DFT-PBEsol gives Bi$_2$OSeSr$_5$ (P4/mmm) an atomic volume of 31 A^3/atom.
DFT-r2SCAN gives Nb$_6$Pt$_5$Rh (Immm) an electronic density of states at the Fermi level N(E$_F$) of 0.56 per eV per atom.
DFT-r2SCAN predicts that O$_2$SSm$_2$ (P$\bar{3}$m1) (remark: 4f levels left out) has a calculated density of 6.83 g/cm^3. Measurements on it find a density of 6.9 g/cm³ (hexagonal).
r2SCAN+SOC gives CuMgTe$_3$Y (P2$_1$/m) (remark: The undoped crystal's own electrons and holes change the coefficient by 10 μV/K or more up to 10¹⁸ per cm³ at 600 K and up to 10¹⁹ at 900 K, and the second set's often at heavier doping and lower temperature too. Those values hang on the gap, and on giving electrons and holes the same relaxation time. r2SCAN usually makes a gap too narrow. HSE06 gives these bands a gap of 0.88 eV) an undoped electrical conductivity over relaxation time along the third principal axis at 300 K of 1.5e-05 ×10¹⁸ per Ω m s, an undoped electrical conductivity over relaxation time along the third principal axis at 600 K of 0.0055 ×10¹⁸ per Ω m s and an undoped electrical conductivity over relaxation time along the third principal axis at 900 K of 0.048 ×10¹⁸ per Ω m s.
DFT-r2SCAN predicts that the (201) surface of FeGeSi (Cmce) (spin-restricted) has a surface energy of 1.8 J/m².
r2SCAN+rVV10 gives BaS$_4$Sn$_3$ (Pm) a κ$_L$ along a at 300 K (BTE, r2SCAN) of 1.01 W/m·K, a κ$_L$ along b at 300 K (r2SCAN, phonon BTE) of 1.57 W/m·K, a κ$_L$,c(300 K) from DFT (r2SCAN) + phonon BTE of 0.91 W/m·K, a thermal-conductivity-weighted median phonon mean free path at 300 K from r2SCAN BTE calculations of 11.0 nm, an isotropic average of the lattice thermal conductivity tensor at 300 K without isotopic disorder (phonon Boltzmann equation, r2SCAN meta-GGA) of 1.17 W/m·K and a four-phonon contribution to the total scattering rate of heat-carrying phonons at 300 K (BTE, r2SCAN) of 16.8 %.
DFT-r2SCAN predicts that Ag$_2$CLa$_8$ (C2/m) has an enthalpy of formation of -0.1 eV atom⁻¹.
r2SCAN+rVV10 gives a-SiO$_2$-SrO-Al$_2$O$_3$ (molar ratio 63.9:33:3.1) (remark: a learned potential made the glass) an average Born dynamical charge of aluminum of 2.65 e, an average Born dynamical charge of oxygen of -1.72 e, an average Born dynamical charge of silicon of 3.06 e and an average Born dynamical charge of strontium of 2.42 e.
r2SCAN+rVV10 predicts that the (001) surface of ordered ZnTe$_{0.5}$Se$_{0.5}$ (I$\bar{4}$2d) (terminated by half a plane of Zn, with TeSe beneath) has an outward displacement of the outermost Zn atoms relative to the slab centre of -1.27 angstrom.
SCAN predicts that Ge$_3$H$_3$O$_6$Sc (R3m) has a calculated bandgap energy of 2.2 eV.
DFT-r2SCAN gives the (231) surface of B$_2$BeC$_2$ (Pmmn) (BeB$_4$-terminated, with BeC$_4$ and BeB$_4$ beneath, from the bulk band edges) a CBM depth below vacuum of 4.5 eV.
HSEsol predicts that Cd$_{31}$S$_8$Se$_{24}$Sn (P1) has a calculated bandgap energy of 0.9 eV.
DFT-r2SCAN gives Au3Cd (I4/mmm) a (ρλ)_max (worst transport axis) of 15.5 ×10⁻¹⁶ Ω m².
DFT-r2SCAN predicts that the (100) surface of MgMoO$_6$Sr$_2$ (I4/m) (O-terminated, with O beneath) has an outward displacement of the outermost O atoms relative to the slab centre of -0.17 angstrom.
DFT-r2SCAN gives BaCa7 (Fm-3m) an elastic stiffness constant C$_{11}$ of 20.1 GPa, an elastic stiffness constant C$_{12}$ of 13.1 GPa and an elastic stiffness constant C$_{44}$ of 16.4 GPa.
DFT-r2SCAN gives the (100) surface of Cu$_7$O$_{12}$Y (Im$\bar{3}$) (terminated by half a plane of Cu, with 2 O beneath) a magnetic moment within the atomic spheres of the uppermost Cu atoms of 0.23 μB.
DFT-r2SCAN predicts that Ag$_3$La$_4$Rh (P4/mmm) has a Fermi-level DOS projected onto La 5d orbitals (per eV per La atom) of 1.13, a Fermi-level DOS projected onto La 4f orbitals (per eV per La atom) of 0.12, a Fermi-level DOS projected onto Rh 4d orbitals (per eV per Rh atom) of 0.34 and a Fermi-level DOS projected onto Ag 4d orbitals (per eV per Ag atom) of 0.078.
r2SCAN+rVV10 predicts that SbSn$_2$Te$_4$ (Cmmm) has a calculated band gap including spin-orbit coupling of 0.00 eV.
r2SCAN+rVV10 gives C8H8CuN6O4 (P21/c) an elastic stiffness constant C$_{46}$ of 0.3 GPa.
DFT-r2SCAN gives CrO$_{12}$Y$_6$ (R$\bar{3}$) an E_above_hull of 88 meV atom⁻¹, an E$_{coh}$ of 6.65 eV atom⁻¹ and a calculated density of 5.17 g/cm^3.
r2SCAN+U and HSE06 predicts that CaFeLaMoO$_6$ (Pc) (remark: signs depend on the cell's orientation) has a piezoelectric strain tensor component d$_{11}$ of 2.4 pC/N, a piezoelectric strain tensor component d$_{12}$ of -2.4 pC/N, a piezoelectric strain tensor component d$_{13}$ of -0.4 pC/N, a piezoelectric strain tensor component d$_{15}$ of -2.0 pC/N, a piezoelectric strain tensor component d$_{24}$ of 0.8 pC/N and a piezoelectric strain tensor component d$_{26}$ of -0.8 pC/N.
DFT-HSE06 gives the In self-interstitial in InO$_6$Y$_3$ (R$\bar{3}$) a (3+/1+) defect level above the top of the valence band of 3.33 eV, a (3+/1+) defect level below the bottom of the conduction band of 1.87 eV, a (1+/1-) defect level above the top of the valence band of 3.64 eV, a (1+/1-) defect level below the bottom of the conduction band of 1.56 eV, a (1-/2-) defect level above the top of the valence band of 4.20 eV and a (1-/2-) defect level below the bottom of the conduction band of 1.00 eV.
r2SCAN+rVV10 with HSE06 band edges gives H at an interstitial site in CdCs$_2$Se$_8$Sn$_3$ (P2$_1$2$_1$2$_1$) (in the growth environment that most promotes this defect) an E$_{form}$ at the VBM (q = +1) of 0.06 eV and an E$_{form}$ at the VBM (q = -1) of 3.57 eV.
DFT-HSE06 gives La$_2$O$_7$Si$_2$ (P1) a high-frequency relative permittivity of 3.26, an index of refraction (n) of 1.81, a Δn of 0.030, a sub-gap reflectivity R of 0.082 and an electronic polarizability volume of 15.1 Å³ per formula unit. In experiments on La2O7Si2 (phase not stated), the refractive index is 1.752 (at 589 nm, least principal value).
PET-MAD-S 1.6 (machine-learned potential) predicts that InMoN2 (Pmm2) (remark: doubtful: it relaxed to a cell whose proportions differ from the given one's by over 8%) has an atomic volume of 13 A^3/atom.
TM gives Mn$_4$PtRh (F$\bar{4}$3m) (remark: not the ground state) a magnetization M of 0.9 μ_B/atom.
DFT-r2SCAN gives Cu$_2$InSSe$_2$ (Cc) (remark: metallic, and in good metals electrons carry most of the heat) a bulk-to-shear modulus ratio of 3.23, a longitudinal sound velocity of 4.26 km/s, a shear wave velocity of 1.99 km/s, an average sound velocity of 2.24 km/s, a Debye characteristic temperature of 239 K and a κ$_L$,min of 0.59 W/m·K.
sX-LDA gives Ag2In2STe3 (C2) (at 1.5 GPa) a calculated direct gap E$_g$,dir of 0.986 eV.
DFT-HSE06 gives Cu$_3$W$_2$Zn (P4/mmm) (remark: doubtful: it includes the strain energy of another functional's geometry) an enthalpy of formation of 0.3 eV atom⁻¹.
DFT-HSE06 predicts that the (131) surface of Sc$_2$Se$_3$ (C2/m) (Sc$_2$Se$_3$-terminated, with Sc$_2$Se$_3$ beneath, from the bulk band edges) has a CBM depth below vacuum of 4.2 eV.
DFT-r2SCAN gives a substitutional Ge atom next to a substitutional Se atom in Si a (2+/1+) defect level above the top of the valence band of 0.24 eV and a (1+/0) defect level above the top of the valence band of 0.59 eV.
DFT-r2SCAN gives V2CrFe (P4/mmm) a principal EFG component V$_{zz}$ at the V site of 0.53 ×10²¹ V/m², a (V$_{xx}$ − V$_{yy}$)/V$_{zz}$ at the V site of 0.00, a magnitude of the V quadrupole coupling constant of 0.668 MHz, a highest NQR transition frequency for V of 0.143 MHz, a principal EFG component V$_{zz}$ at the Cr site of 1.81 ×10²¹ V/m² and a (V$_{xx}$ − V$_{yy}$)/V$_{zz}$ at the Cr site of 0.00.